When AgZn2AlTe4 (silver zinc aluminum telluride) (No. 121) is calculated with AMSET without the carriers' screening of phonons (r2SCAN's bands fitted to HSE06's, with spin-orbit coupling), the ratio of POP to total scattering rate for holes in the pristine crystal at T = 600 K is 94 %, the ratio of the maximum p-type power factor along the best axis to the worst-axis power factor at the same carrier concentration (AMSET, 600 K) is 1.0, the maximum p-type power factor along the best axis at 600 K from AMSET is 14.2 μW/(cm K²), the AMSET electrical conductivity at 600 K for a hole concentration of 10¹⁹ cm⁻³ is 40 S/cm and the hole mobility at p = 10¹⁹ cm⁻³ and 600 K (AMSET) is 25 cm²/(V s).